{"compound": "rock-salt tantalum(IV) carbide", "system": "uniaxially strained by +3.6% along [001]", "method": "DFT-PBEsol", "resistivity times mean free path, ρλ (in the basal plane) [10⁻¹⁶ Ω m²]": 6.995, "resistivity times mean free path, ρλ (along c) [10⁻¹⁶ Ω m²]": 7.273, "energy relative to the unstrained cell [meV/atom]": 26.70, "uniaxial stress, positive in tension [GPa]": 21.76}
{"compound": "hexagonal columbium carbide (NbC)", "space_group": "P-6m2", "method": "DFT-r2SCAN", "resistivity times mean free path, ρλ (in the basal plane) [10⁻¹⁶ Ω m²]": 6.585, "resistivity times mean free path, ρλ (along c) [10⁻¹⁶ Ω m²]": 8.915}